Simulation summary

Mg2In2Se5 (P-3m1), interstitial In, in the growth that favours it most by r²SCAN+rVV10 with HSE06 band edges => ΔE_f(q = +1) with the Fermi energy at the VBM 0.61 eV, ΔE_f(q = 0) with the Fermi energy at the VBM 2.04 eV, ΔE_f(q = -1) with the Fermi energy at the VBM 4.10 eV
MgHfN2 (I41/amd), Li on Mg's site, in the growth that favours it most by r²SCAN with HSE06 band edges => ΔE_f(q = 0) with the Fermi energy at the VBM 1.88 eV, ΔE_f(q = -1) with the Fermi energy at the VBM 1.89 eV
monoclinic C4H2Cl2N4O2 (C2/c, no. 15), fluorine dopant on an oxygen site, Wyckoff site 8f, x = 0.02, y = 0.16, z = 0.08, chemical potentials fixed by the decomposition phases by r²SCAN+rVV10 with HSE06 band edges => ΔE_f(q = +1) with the Fermi energy at the VBM -0.29 eV, ΔE_f(q = 0) with the Fermi energy at the VBM 0.61 eV, ΔE_f(q = -1) with the Fermi energy at the VBM 2.80 eV
orthorhombic YScO3 (yttrium orthoscandate) (Ibca, no. 73), magnesium dopant on an yttrium site, 8e position (0, 0.25, 0.04), grown under conditions most conducive to this defect by r²SCAN with HSE06 band edges (remark: further charges may be stable) => ΔE_f(q = +1) with the Fermi energy at the VBM 1.16 eV, ΔE_f(q = 0) with the Fermi energy at the VBM 1.78 eV, ΔE_f(q = -1) with the Fermi energy at the VBM 3.02 eV
zincblende zinc monoxide, sulfur dopant on an oxygen site, Δμ at the growth limit of lowest defect ΔH_f by r²SCAN with HSE06 band edges (remark: further charges may be stable) => ΔE_f(q = 0) with the Fermi energy at the VBM 1.05 eV
chalcopyrite CdGeAs2 (I-42d), interstitial H, in the growth that favours it most by r²SCAN+rVV10 with HSE06 band edges => ΔE_f(q = +1) with the Fermi energy at the VBM 1.12 eV, ΔE_f(q = 0) with the Fermi energy at the VBM 1.64 eV, ΔE_f(q = -1) with the Fermi energy at the VBM 2.52 eV
4H-carborundum, germanium dopant on a carbon site, 2b site (1/3, 2/3, 0.44), under the growth conditions most favorable for the defect by r²SCAN with HSE06 band edges (remark: further charges may be stable) => ΔE_f(q = +1) with the Fermi energy at the VBM 3.58 eV, ΔE_f(q = 0) with the Fermi energy at the VBM 4.23 eV
monoclinic ordered Mg0.5Cd0.5Te (Cm, no. 8), nitrogen dopant on a tellurium site, 2a site, fractional coordinates 0.81, 0, 0.93, growth limit where the defect forms most readily by r²SCAN+rVV10 with HSE06 band edges (remark: further charges may be stable) => ΔE_f(q = +1) with the Fermi energy at the VBM 2.90 eV, ΔE_f(q = 0) with the Fermi energy at the VBM 2.82 eV, ΔE_f(q = -1) with the Fermi energy at the VBM 3.02 eV
tetragonal Al3CuP2Se2 (P-4m2, no. 115), magnesium dopant on an aluminum site, Wyckoff position 2f (0.5, 0.5, 0.26), growth conditions most favorable for the defect by r²SCAN with HSE06 band edges => ΔE_f(q = 0) with the Fermi energy at the VBM 1.72 eV, ΔE_f(q = -1) with the Fermi energy at the VBM 1.90 eV
tetragonal CdCsH5Rb2 (I4/mcm, no. 140), chromium dopant on a cadmium site, at the chemical potentials of the host's decomposition phases by r²SCAN with HSE06 band edges => ΔE_f(q = +2) with the Fermi energy at the VBM 1.61 eV, ΔE_f(q = +1) with the Fermi energy at the VBM 0.80 eV, ΔE_f(q = 0) with the Fermi energy at the VBM 1.26 eV, ΔE_f(q = -1) with the Fermi energy at the VBM 3.75 eV
orthorhombic AgS3Ta (Cmcm, no. 63), sulfur vacancy defect, 8f site at (0, 0.33, 0.57), most favorable growth conditions for the defect by r²SCAN with HSE06 band edges (remark: further charges may be stable) => ΔE_f(q = +2) with the Fermi energy at the VBM 0.46 eV, ΔE_f(q = +1) with the Fermi energy at the VBM 0.74 eV, ΔE_f(q = 0) with the Fermi energy at the VBM 1.10 eV
tetragonal CdKSb (P4/nmm, no. 129), carbon dopant on an antimony site, Δμ at the growth limit of lowest defect ΔH_f by r²SCAN+rVV10 with HSE06 band edges => ΔE_f(q = +1) with the Fermi energy at the VBM 4.58 eV, ΔE_f(q = 0) with the Fermi energy at the VBM 4.07 eV, ΔE_f(q = -1) with the Fermi energy at the VBM 4.38 eV
Zn2Sn2As3P (C2), As vacancy, site 2a at 0 0.77 0, in the growth that favours it most by r²SCAN+rVV10 with HSE06 band edges (remark: further charges may be stable) => ΔE_f(q = 0) with the Fermi energy at the VBM 1.48 eV, ΔE_f(q = -1) with the Fermi energy at the VBM 2.17 eV
monoclinic LiMo4Nd2O16Tl (C2/c, no. 15), lead dopant on a thallium site, Δμ at the growth limit of lowest defect ΔH_f by r²SCAN with HSE06 band edges (remark: further charges may be stable; Its formation energy is below zero at every Fermi level, so either the crystal takes up this defect in bulk, or a competing phase that would limit it isn't listed) => ΔE_f(q = +1) with the Fermi energy at the VBM -2.72 eV, ΔE_f(q = 0) with the Fermi energy at the VBM -0.13 eV
Sc2Mo3O12 (Pbcn), Cl on O's site, site 8d at 0.17 0.36 0.2, in the growth that favours it most by r²SCAN with HSE06 band edges (remark: further charges may be stable) => ΔE_f(q = +1) with the Fermi energy at the VBM -2.31 eV, ΔE_f(q = 0) with the Fermi energy at the VBM 1.60 eV
Ag3NSeO3 (R3c), N vacancy, in equilibrium with the phases into which the crystal would decompose by r²SCAN with HSE06 band edges (remark: Its formation energy is below zero at every Fermi level, so either the crystal takes up this defect in bulk, or a competing phase that would limit it isn't listed) => ΔE_f(q = +1) with the Fermi energy at the VBM -1.88 eV, ΔE_f(q = 0) with the Fermi energy at the VBM -0.86 eV, ΔE_f(q = -1) with the Fermi energy at the VBM 0.53 eV
monoclinic La2Si2O7 (lanthanum pyrosilicate) (C2/m, no. 12), europium dopant on a lanthanum site, Δμ at the growth limit of lowest defect ΔH_f by r²SCAN with HSE06 band edges => ΔE_f(q = +1) with the Fermi energy at the VBM -0.29 eV, ΔE_f(q = 0) with the Fermi energy at the VBM 0.42 eV, ΔE_f(q = -1) with the Fermi energy at the VBM 4.24 eV
orthorhombic BeO3Zn2 (Imm2, no. 44), chlorine dopant on an oxygen site, 2b position, fractional coordinates 0, 0.5, 0.3, optimal growth conditions for forming the defect by r²SCAN with HSE06 band edges (remark: further charges may be stable) => ΔE_f(q = +1) with the Fermi energy at the VBM -1.47 eV, ΔE_f(q = 0) with the Fermi energy at the VBM 2.05 eV
spinel ZnGa2O4 (Fd-3m), Mg on Ga's site, in the growth that favours it most by r²SCAN with HSE06 band edges (remark: further charges may be stable) => ΔE_f(q = 0) with the Fermi energy at the VBM 1.76 eV, ΔE_f(q = -1) with the Fermi energy at the VBM 2.71 eV
triclinic C16H16O5S (P-1, no. 2), chlorine dopant on an oxygen site, 2i site, fractional coordinates 0.1, 0.23, 0.45, in equilibrium with the competing phases the host would decompose into by r²SCAN+rVV10 with HSE06 band edges (remark: further charges may be stable) => ΔE_f(q = +1) with the Fermi energy at the VBM -0.02 eV, ΔE_f(q = 0) with the Fermi energy at the VBM 1.04 eV
Sr2ScSbO6 (P21/c), La on Sr's site, in the growth that favours it most by r²SCAN with HSE06 band edges => ΔE_f(q = +1) with the Fermi energy at the VBM -3.12 eV, ΔE_f(q = -1) with the Fermi energy at the VBM 6.47 eV
orthorhombic Sn2O(CN2) (tin(II) oxide carbodiimide) (Pccn, no. 56), native tin interstitial, at the chemical potentials of the host's decomposition phases by r²SCAN with HSE06 band edges (remark: further charges may be stable) => ΔE_f(q = -2) with the Fermi energy at the VBM 5.42 eV
rhombohedral AgBS2 (R3c, no. 161), beryllium dopant on a boron site, Δμ at the growth limit of lowest defect ΔH_f by r²SCAN with HSE06 band edges (remark: further charges may be stable) => ΔE_f(q = -1) with the Fermi energy at the VBM 2.17 eV
α-trisilicon tetranitride, rhodium dopant on a silicon site, Wyckoff 6c, x = 0.08, y = 0.51, z = 0, in the chemical potential limit that most favors the defect by r²SCAN with HSE06 band edges => ΔE_f(q = +1) with the Fermi energy at the VBM 3.89 eV, ΔE_f(q = 0) with the Fermi energy at the VBM 5.70 eV, ΔE_f(q = -1) with the Fermi energy at the VBM 8.58 eV, ΔE_f(q = -2) with the Fermi energy at the VBM 12.69 eV, ΔE_f(q = -3) with the Fermi energy at the VBM 17.82 eV
praseodymium indate perovskite, iron dopant on an indium site, Δμ at the growth limit of lowest defect ΔH_f by r²SCAN with HSE06 band edges => ΔE_f(q = +2) with the Fermi energy at the VBM -2.00 eV, ΔE_f(q = 0) with the Fermi energy at the VBM 0.49 eV, ΔE_f(q = -1) with the Fermi energy at the VBM 3.90 eV
triclinic Bi4O11V2 (P-1, no. 2), vanadium vacancy defect, Δμ at the growth limit of lowest defect ΔH_f by r²SCAN with HSE06 band edges => ΔE_f(q = +1) with the Fermi energy at the VBM 3.12 eV, ΔE_f(q = 0) with the Fermi energy at the VBM 3.93 eV, ΔE_f(q = -1) with the Fermi energy at the VBM 5.25 eV, ΔE_f(q = -2) with the Fermi energy at the VBM 6.64 eV, ΔE_f(q = -4) with the Fermi energy at the VBM 10.61 eV, ΔE_f(q = -5) with the Fermi energy at the VBM 11.73 eV
tetragonal Ag2CdSe4Si (I-42m, no. 121), cadmium-on-silver antisite defect, Δμ at the growth limit of lowest defect ΔH_f by r²SCAN+rVV10 with HSE06 band edges => ΔE_f(q = +1) with the Fermi energy at the VBM -0.43 eV, ΔE_f(q = 0) with the Fermi energy at the VBM 0.95 eV
orthorhombic AsPSiZn (I2_12_12_1, no. 24), phosphorus-on-arsenic antisite defect, Δμ at the growth limit of lowest defect ΔH_f by r²SCAN with HSE06 band edges => ΔE_f(q = 0) with the Fermi energy at the VBM -0.05 eV
Ta2Pd3Se8 (Pbam), interstitial Pd, in the growth that favours it most by r²SCAN with HSE06 band edges (remark: further charges may be stable) => ΔE_f(q = +1) with the Fermi energy at the VBM 0.42 eV, ΔE_f(q = 0) with the Fermi energy at the VBM 0.64 eV
orthorhombic ordered Mg0.5Zn0.5Se (Pmc2_1, no. 26), zinc-on-magnesium antisite defect, Δμ at the growth limit of lowest defect ΔH_f by r²SCAN+rVV10 with HSE06 band edges => ΔE_f(q = 0) with the Fermi energy at the VBM 0.00 eV
MgCd2Te3 (Cc), Mg vacancy, in the growth that favours it most by r²SCAN+rVV10 with HSE06 band edges (remark: further charges may be stable) => ΔE_f(q = +2) with the Fermi energy at the VBM 1.55 eV, ΔE_f(q = 0) with the Fermi energy at the VBM 2.08 eV, ΔE_f(q = -1) with the Fermi energy at the VBM 2.39 eV, ΔE_f(q = -2) with the Fermi energy at the VBM 3.39 eV
2H-gallium monosulfide, sulfur vacancy defect, Δμ at the growth limit of lowest defect ΔH_f by r²SCAN+rVV10 with HSE06 band edges => ΔE_f(q = +2) with the Fermi energy at the VBM 2.23 eV, ΔE_f(q = +1) with the Fermi energy at the VBM 1.83 eV, ΔE_f(q = 0) with the Fermi energy at the VBM 1.59 eV, ΔE_f(q = -1) with the Fermi energy at the VBM 3.23 eV, ΔE_f(q = -2) with the Fermi energy at the VBM 5.29 eV